First-principles data

PBEsol+DMFT run on CaCuO2 (P4/mmm), -0.75% uniaxial strain along [110] finished: Sommerfeld coefficient = 3.736 mJ/(mol K²)
r2SCAN+rVV10 run on BaNiSb₂ (Cmcm, #63) finished: hull distance = 7 meV per atom, cohesive energy of the solid = 3.92 eV per atom, N(E_F) = 0.35 per eV per atom, bare linear specific-heat coefficient γ_b = 3.28 mJ/(mol K²), density = 7.04 g/cc, SOC-corrected formation energy = -0.742 eV per atom
r²SCAN run on Ni₆AgAl (P4/mmm, #123) finished: hull distance = 151 meV per atom, cohesive energy of the solid = 4.36 eV per atom, N(E_F) = 0.71 per eV per atom, bare linear specific-heat coefficient γ_b = 13.44 mJ/(mol K²), density = 8.74 g/cc
PBEsol+DMFT run on MgLaNi₂P₂ (P3̄m1, #164), -1% (112̄0) biaxial strain finished: Sommerfeld coefficient = 7.968 mJ/(mol K²)